Simulation summary

ZnMnO3 (Pnma) / r2SCAN+U / Zn-site Vzz: -4.32 ×10²¹ V/m² / zinc electric field gradient (EFG) asymmetry parameter: 0.13 / magnitude of the Zn quadrupole coupling constant: 12.7 MHz / frequency of the uppermost Zn NQR line: 3.81 MHz / Mn-site Vzz: 2.53 ×10²¹ V/m² / manganese electric field gradient (EFG) asymmetry parameter: 0.38
C2H6Mg (P21/c) / rVV10 / hole effective mass (harmonic mean over directions): 1.935 m0
tetragonal SrMgSb2 (P4/nmm) / r2SCAN+rVV10 / intensity reflection coefficient at 450 nm: 34 % / intensity reflection coefficient at 550 nm: 23 % / intensity reflection coefficient at 633 nm: 20 % / intensity reflection coefficient at 650 nm: 21 %
tetragonal Mg2In9Sn (P4/mmm), aluminum substitutional on magnesium (AlMg), 1/4 substitution / optPBE-vdW (remark: doubtful: it includes the strain energy of another functional's geometry) / substitution energy: 0.62 eV